Task: estimate the DFT-HSE06 result for ordered LuIn0.5Ga0.5 (P4/mmm).
Answer: cell volume 93.39 Å³ and number of atoms in the cell 4